First-principles data

Within PBEsol+DMFT, monoclinic Y2Cu2O5 [C2/m] is found to have a γel of 35.937 mJ/(mol K²). Ni5Al3:Cu,Sb (5 Cu_Ni per 15 Ni sites, 1 Sb_Al per 9 Al sites) was studied in r²SCAN (remark: it fails the test of stability), where its volume change vs. the unreacted elements equals -10.5 %, its enthalpy of formation from the elements equals -0.411 eV/atom and its energy relative to competing phases equals 0.069 eV/atom. Within r²SCAN, Ca2PdCu3Ga4 [P-4m2] is found to have a formation energy relative to the convex hull of 25 meV/atom, a cohesive energy per atom of 3.57 eV atom⁻¹, a DOS at the Fermi level of 0.42 per eV per atom, an unrenormalised electronic heat capacity coefficient of 10.0 mJ/(mol K²) and a density ρ of 6.16 g/cm3. Pd2Al:Ag (3 Ag_Pd per 16 Pd sites) was studied in r²SCAN, where its volume change vs. the unreacted elements equals -5.56 %, its enthalpy of formation from the elements equals -0.724 eV/atom and its energy relative to competing phases equals 0.033 eV/atom.